Computed values

When cubic TiCl (space group Fm3̄m) is calculated with r2SCAN, the magnetic moment is 0.00 μB/formula unit.
When monoclinic Sr₂TmTaO₆ (space group P2₁/c) is calculated with HSE06 (remark: 4f moments left out), the net magnetic moment is 0.00 μB/formula unit.
We ran r2SCAN on rhombohedral Al₂S₃ (space group R3̄c) and found that its net moment per formula unit is 0.00 μB.
We ran PBE on tetragonal SrCu₂O₂ (space group I4₁/amd) and found that its magnetic moment is 0.00 μB per formula unit.
When orthorhombic Y₂Zn₂TaN₅ (space group Cmc2₁) is calculated with r2SCAN, the total spin moment is 0.00 μB per formula unit.
When tetradymite-type Sb₂Te₂Se (space group R3̄m) is calculated with vdW-DF3-opt2, the magnetic moment per formula unit is 0.00 μB.
When rhombohedral Ba₃Ni₂C₆ (space group R3̄m) is calculated with r2SCAN+rVV10, the magnetic moment per formula unit is 0.00 μB.
We ran r2SCAN+D3 on orthorhombic BaGd₂CuO₅ (space group Pnma) (remark: in its own antiferromagnetic order) and found that its total spin moment per formula unit is 0.00 μB.
We ran r2SCAN on orthorhombic V₂RuRh (space group Pmmm) and found that its magnetic moment per formula unit is 0.01 μB.
We ran r2SCAN on CuZr2MoN4 (space group P21/m) and found that its total magnetization per formula unit is 0.00 μ_B.
When monoclinic Tb₅YN₄ (space group Cm) is calculated with r2SCAN (remark: 4f moments left out), the total magnetization per formula unit is 0.00 μ_B.
We ran r2SCAN on rynersonite (CaTa₂O₆) and found that its magnetic moment is 0.00 μB per formula unit.